Computed values

MACE-MPA-0 (machine-learned potential) gives monoclinic Cs<sub>3</sub>SnSb<sub>3</sub> (Cm) a volume of the unit cell of 641.8 Å³ and a number of formula units Z of 2. DFT (PBEsol) gives NbMo2W (Ama2) a cell volume V of 258.9 Å³ and a number of formula units Z of 4. DFT (PBEsol) predicts that monoclinic Mg<sub>3</sub>CdHf<sub>4</sub>Ni<sub>6</sub> (Pm) has a unit-cell volume (14 atoms) of 225.4 Å³ and a volume per atom of 16.10 Å³. r²SCAN+rVV10 predicts that K2SiAs2 (Ibam) has a cell volume (20 atoms) of 579.4 Å³ and a volume per atom of 28.97 Å³.